Computed values

Q: What does MACE-MPA-0 (machine-learned potential) give for TiPbS3 in Amm2?
A: The volume of the unit cell is 232.3 Å³ and the number of atoms in the cell is 10.